DFT results

Formula & Symmetry & Method & Result \\
\hline
rock-salt lanthanum antimonide & Fm-3m & GGA-PBE & cell volume V (8 atoms) 281.0 Å³; volume per atom 35.12 Å³ \\
scandium pyrogermanate (Sc$_{2}$Ge$_{2}$O$_{7}$) & P-1 & r²SCAN & unit cell volume (22 atoms) 253.2 Å³ \\
SnSiF6 & R-3m & r2SCAN+rVV10 & volume of the unit cell (hexagonal axes) 278.4 Å³; number of atoms in the cell 24 \\
Ca$_{3}$P$_{6}$O$_{6}$N$_{8}$ & P-3 & r²SCAN & conventional cell volume (Z = 1) 263.6 Å³ \\
ordered Sr$_{0.2}$Ca$_{0.8}$O & I4/m & HSE & unit cell volume (20 atoms) 289.6 Å³; volume per atom 14.48 Å³ \\
Cd$_{6}$B$_{2}$C$_{3}$O$_{3}$ & Pmm2 & GGA-PBE & unit-cell volume (Z = 1) 210.6 Å³ \\
rock-salt uranium nitride & - & LDA & unit-cell volume (Z = 4) 109.6 Å³; volume per atom 13.70 Å³ \\
ScBi3O6 & P-3m1 & MACE-MPA-0 (machine-learned potential) & unit cell volume (10 atoms) 166.8 Å³ \\